Computed values

Co5Ga6 [Immm], +2% uniaxial strain along [100] / DFT-r2SCAN / longest distance from Ga to its first shell of neighbours 2.956 Å / mean transverse strain -0.485 %